Calculated properties

monoclinic Ge₂Ni₂PdPtSi₂ in Pm
functional: PET-OMat-S (machine-learned potential)
unit cell volume (8 atoms): 115.7 Å³

cubic AlHfNiRu in F4̄3m
functional: PBEsol
unit cell volume: 230.3 Å³
number of formula units Z: 4

rhombohedral Cl₆In₂KY in R3
functional: PET-OMAD-S (machine-learned potential)
unit cell volume (hexagonal axes): 965.2 Å³
number of formula units Z: 3

trigonal GdO₆VW in P3̄1c
functional: PBE+U
unit cell volume (Z = 2): 236.7 Å³

tetragonal CuRu₂Ti in P4/mmm
functional: PBE
unit cell volume (4 atoms): 54.88 Å³

tetragonal AgIn₄NaSn in P4/mmm
functional: PBEsol
unit cell volume (7 atoms): 171.6 Å³

tetragonal CoCs₂F₄ in I4/mmm
functional: r2SCAN+U
unit cell volume: 264.2 Å³
number of atoms in the cell: 14
volume per atom: 18.87 Å³

monoclinic Au₂Bi₂CsK₃ in Pm
functional: r2SCAN
unit cell volume: 303.4 Å³
number of formula units Z: 1

sinoite (N₂OSi₂)
functional: PBEsol
unit cell volume (20 atoms): 241.6 Å³
volume per atom: 12.08 Å³

monoclinic Ag₂In₂STe₃ in C2
functional: r2SCAN+rVV10
unit cell volume (16 atoms): 493.1 Å³

tetragonal MgPd₂Zr in P4/mmm
functional: PET-MAD-S 1.6 (machine-learned potential)
unit cell volume: 70.88 Å³
number of atoms in the cell: 4
volume per atom: 17.72 Å³

rutile-type CaBr2 in P42/mnm
functional: SevenNet-0 (machine-learned potential)
unit cell volume (6 atoms): 208.5 Å³
volume per atom: 34.74 Å³

hexagonal AuGeSc in P6̄2m
functional: r2SCAN
unit cell volume: 164.1 Å³
number of atoms in the cell: 9

orthorhombic AsSc₄Te₃ in Cmmm
functional: r2SCAN
unit cell volume: 389.1 Å³
number of atoms in the cell: 16

Sc2InAlN4 in P2/m
functional: LDA
unit cell volume: 85.05 Å³
number of formula units Z: 1
volume per atom: 10.63 Å³

tetragonal Ru₂TaTi₃ in P4/mmm
functional: SevenNet-l3i5 (machine-learned potential)
unit cell volume: 93.97 Å³
number of atoms in the cell: 6
volume per atom: 15.66 Å³

trigonal Be₂F₅Rb in P321
functional: r2SCAN
unit cell volume (8 atoms): 115.0 Å³
volume per atom: 14.37 Å³

rutile O₂V in P4₂/mnm
functional: PBEsol
unit cell volume: 57.66 Å³
number of atoms in the cell: 6

tetragonal Au₃Zn in I4/mmm
functional: r2SCAN
unit cell volume (8 atoms): 133.4 Å³

Ca2Ti2SnO8 in C2/m
functional: Hartree-Fock
unit cell volume (26 atoms): 338.9 Å³

tetragonal AlRbS₄Zn₂ in I4̄2m
functional: r2SCAN
unit cell volume (Z = 2): 361.4 Å³
volume per atom: 22.59 Å³

tetragonal AsCa₂PRb₂ in P4mm
functional: LDA
unit cell volume: 188.6 Å³
number of formula units Z: 1

orthorhombic AlAs₂Ga₂Sb in C222
functional: r2SCAN+SOC
unit cell volume (24 atoms): 487.0 Å³

tetragonal Pu₃Sn in P4mm
functional: r2SCAN
unit cell volume (4 atoms): 105.4 Å³

cubic Cr₄CuHgS₈ in F4̄3m
functional: r2SCAN
unit cell volume: 1023 Å³
number of atoms in the cell: 56
volume per atom: 18.27 Å³

LiY(SeO4)2 in I-4
functional: PBE0
unit cell volume: 277.9 Å³
number of formula units Z: 2

monoclinic Al₂Cu in C2/m
functional: LDA
unit cell volume: 165.2 Å³
number of atoms in the cell: 12
volume per atom: 13.76 Å³

cubic Ge₄SiTa₃ in P4̄3m
functional: PBEsol
unit cell volume: 190.0 Å³
number of formula units Z: 1
volume per atom: 23.75 Å³

rhombohedral AlBLi₂O₆Zr in R3m
functional: PBE
remark: doubtful
unit cell volume (hexagonal axes, 33 atoms): 425.4 Å³

monoclinic Al₂Co₃Ni in Cm
functional: EAM (force field)
remark: doubtful: it relaxed to a cell whose proportions differ from the given one's by over 8%
unit cell volume (Z = 2): 152.7 Å³
volume per atom: 12.72 Å³

cubic BaF₃In in Pm3̄m
functional: PBE
unit cell volume (5 atoms): 109.7 Å³
volume per atom: 21.93 Å³

rhombohedral CdSe₄TeZn₄ in R3m
functional: HSE06
unit cell volume (hexagonal axes, 30 atoms): 759.5 Å³